According to DD-RSH-CAM, a nitrogen atom occupying an oxygen lattice site in BaLa2PdO5 [P4/mbm, #127] (site 8k at 0.36 0.86 0.24) has a transition level above valence band (+1/0) of 1.75 eV, a transition level below conduction band (+1/0) of 3.65 eV, a transition level above valence band (0/-1) of 2.41 eV and a transition level below conduction band (0/-1) of 2.98 eV. According to DD-RSH-CAM, a ruthenium atom occupying a zinc lattice site in cubic zinc selenide has a transition level above valence band (+2/+1) of 0.51 eV, a transition level below conduction band (+2/+1) of 2.54 eV, a transition level above valence band (0/-1) of 1.88 eV and a transition level below conduction band (0/-1) of 1.18 eV. At the DD-RSH-CAM level, a copper-on-niobium antisite in AgCu2NbSe4 [P-42m, #111] shows a transition level above valence band (+1/0) of 0.35 eV, a transition level below conduction band (+1/0) of 2.12 eV, a transition level above valence band (0/-1) of 0.94 eV, a transition level below conduction band (0/-1) of 1.52 eV, a transition level above valence band (-1/-2) of 1.60 eV and a transition level below conduction band (-1/-2) of 0.86 eV. According to HSE06 hybrid DFT, interstitial H in CuMg2GaS4 [I-42m] has a transition level above valence band (+1/-1) of 1.67 eV and a transition level below conduction band (+1/-1) of 1.29 eV. At the HSE06 hybrid DFT level, a tantalum-on-lithium antisite in ferroelectric lithium tantalate [R3c, #161] shows a transition level above valence band (+4/+2) of 4.36 eV and a transition level below conduction band (+4/+2) of 1.04 eV. At the r2SCAN+rVV10 with HSE06 band edges level, a selenium vacancy defect in Sb4Se3S3 [Pmc21, #26] (site 2a at 0 0.05 0.69) (remark: further charges may be stable) shows a transition level above valence band (+2/0) of 1.00 eV and a transition level below conduction band (+2/0) of 0.49 eV. At the r2SCAN with HSE06 band edges level, Cl on O's site in SrLa2O4 [Fd-3m] (remark: further charges may be stable) shows a transition level above valence band (+1/-1) of 5.09 eV and a transition level below conduction band (+1/-1) of 0.05 eV. At the HSE06 hybrid DFT level, a thulium atom occupying a calcium lattice site in SrCaSe2 [P4/nmm, #129] (remark: further charges may be stable; 4f levels left out) shows a transition level above valence band (+1/0) of 2.95 eV and a transition level below conduction band (+1/0) of 0.04 eV. According to r2SCAN with HSE06 band edges, C on O's site in Ge(SO3)2 [P21/c] (site 4e at 0.28 0.17 0.97) has a transition level above valence band (+1/0) of 2.52 eV, a transition level below conduction band (+1/0) of 2.54 eV, a transition level above valence band (-1/-2) of 4.41 eV and a transition level below conduction band (-1/-2) of 0.66 eV. According to r2SCAN meta-GGA, an aluminum–vacancy defect pair (Al_Ga–Vac_In) in IGZO [P2/m, #10] (an ordered alloy) (remark: Al_Ga–v_In(-2) can rearrange into a lower defect; Al_Ga–v_In can rearrange into a lower defect) has a transition level above valence band (-2/-3) of 0.72 eV. According to DD-RSH-CAM, a tin atom occupying an indium lattice site in Li4InAsO6 [C2, #5] has a transition level above valence band (+1/-1) of 5.49 eV and a transition level below conduction band (+1/-1) of 1.24 eV. According to r2SCAN with HSE06 band edges, a cobalt atom occupying a copper lattice site in chalcopyrite CuBSe2 [I-42d, #122] has a transition level above valence band (+1/0) of 0.57 eV, a transition level below conduction band (+1/0) of 1.82 eV, a transition level above valence band (0/-1) of 2.37 eV and a transition level below conduction band (0/-1) of 0.03 eV. At the HSE06 hybrid DFT level, Mo on As's site in HoAsO4 [I41/amd] (remark: 4f levels left out) shows a transition level above valence band (+1/0) of 4.12 eV and a transition level below conduction band (+1/0) of 1.95 eV. According to HSE06 hybrid DFT, a selenium atom occupying an oxygen site in amorphous HfO2 (mean over sites) (remark: this method failed its lab check; a learned potential made the glass) has a transition level above valence band (+2/+1) of 3.09 eV, a transition level below conduction band (+2/+1) of 2.53 eV, a transition level above valence band (+1/0) of 1.90 eV, a transition level below conduction band (+1/0) of 3.72 eV, a transition level above valence band (0/-1) of 4.98 eV and a transition level below conduction band (0/-1) of 0.64 eV. According to DD-RSH-CAM, a tellurium vacancy defect in MgCdTeSe [R3m, #160] (remark: further charges may be stable) has a transition level above valence band (+2/0) of 0.79 eV, a transition level below conduction band (+2/0) of 1.56 eV, a transition level above valence band (0/-2) of 2.28 eV and a transition level below conduction band (0/-2) of 0.07 eV. According to r2SCAN meta-GGA, an aluminum–hydrogen defect pair (Al_Zr–H_i) in HZO [Pc, #7] (an ordered alloy) has a transition level above valence band (+1/0) of -0.07 eV and a transition level above valence band (0/-2) of 3.59 eV. According to HSE06 hybrid DFT, a native oxygen interstitial in KMgP3O9 [P-6c2, #188] (remark: further charges may be stable) has a transition level above valence band (0/-2) of 2.89 eV and a transition level below conduction band (0/-2) of 4.12 eV. At the DD-RSH-CAM level, N on O's site in CaAl2SiO6 [Cc] (site 4a at 0.4 0.09 0.63) shows a transition level above valence band (+2/+1) of 2.38 eV, a transition level below conduction band (+2/+1) of 6.33 eV, a transition level above valence band (+1/0) of 3.50 eV, a transition level below conduction band (+1/0) of 5.22 eV, a transition level above valence band (0/-1) of 3.61 eV and a transition level below conduction band (0/-1) of 5.10 eV. At the r2SCAN with HSE06 band edges level, a cadmium atom occupying a silicon lattice site in β-silicon nitride shows a transition level above valence band (-1/-2) of 1.67 eV and a transition level below conduction band (-1/-2) of 4.10 eV. At the HSE06 hybrid DFT level, a chlorine atom occupying an oxygen lattice site in Ga3O3(PO4) [R3m, #160] (site 9b at 0.21 0.79 0.77) shows a transition level above valence band (+1/0) of 5.37 eV and a transition level below conduction band (+1/0) of 0.06 eV. According to HSE06 hybrid DFT, an aluminum atom occupying a tin lattice site in SnGe3O8 [Immm, #71] (remark: further charges may be stable) has a transition level above valence band (0/-1) of 0.60 eV and a transition level below conduction band (0/-1) of 2.70 eV. At the DD-RSH-CAM level, a sulfur atom occupying an oxygen lattice site in cubic dysprosium oxide (remark: further charges may be stable; 4f levels left out) shows a transition level above valence band (+4/+2) of 2.23 eV, a transition level below conduction band (+4/+2) of 4.68 eV, a transition level above valence band (+2/0) of 2.79 eV, a transition level below conduction band (+2/0) of 4.12 eV, a transition level above valence band (0/-1) of 6.19 eV and a transition level below conduction band (0/-1) of 0.72 eV. According to HSE06 hybrid DFT, a calcium vacancy defect in olivine-type Ca2SiSe4 (site 4c at 0.23 0.25 0.48) has a transition level above valence band (0/-1) of 1.02 eV, a transition level below conduction band (0/-1) of 2.44 eV, a transition level above valence band (-1/-2) of 1.14 eV and a transition level below conduction band (-1/-2) of 2.32 eV. According to r2SCAN with HSE06 band edges, a copper-on-lanthanum antisite in La3CuGeS7 [P63, #173] has a transition level above valence band (-1/-2) of 1.08 eV and a transition level below conduction band (-1/-2) of 1.63 eV.